First-principles data

stannite CuZn$_{2}$InS$_{4}$ (space group I$\bar{4}$2m) was studied in PBEsol, where its volume of the unit cell (Z = 2) equals 320.0 Å³.
Within r2SCAN, the Y-Hf-Rh compound YHf$_{2}$Rh$_{3}$ (space group P4/mmm) is found to have a unit cell volume of 109.4 Å³ and a number of atoms in the cell of 6.
the Y-Ni-Au-Al compound Y$_{3}$Ni$_{2}$AuAl$_{3}$ (space group P$\bar{6}$2m) was studied in PBEsol, where its unit-cell volume (9 atoms) equals 167.3 Å³.
Within r2SCAN, the barium iridium oxide Ba$_{7}$Ir$_{2}$O$_{12}$ (space group R32) is found to have a volume of the unit cell (hexagonal axes, Z = 3) of 1114 Å³.